DFT results

## Cu₅Pt₂Rh (I4/mmm)
DFT-r2SCAN results
mean Bader charge on rhodium atoms: -0.15 e
mean Bader charge on platinum atoms: -0.61 e
mean Bader charge on copper atoms: 0.27 e

## CuK₂P₄O₁₂ (Cc)
r2SCAN+U results
oxygen 2p occupation number per atom: 5.0
DOS-weighted average of E − E_VBM over occupied O 2p states: -2.86 eV

## Sr2In3Sn2 (C2/m)
DFT-r2SCAN results
absorptive part ε_2 of the interband dielectric function averaged from 800 to 2500 nm: 34

## Pd₂Y₅Sb (I4/mcm)
DFT-r2SCAN results
remark: metallic, and in good metals electrons carry most of the heat
B/G: 2.98
longitudinal wave velocity: 4.03 km/s
shear-wave speed c_s: 1.94 km/s
average sound velocity: 2.18 km/s
Debye temperature θ_D: 220 K
theoretical minimum κ_L: 0.50 W/m·K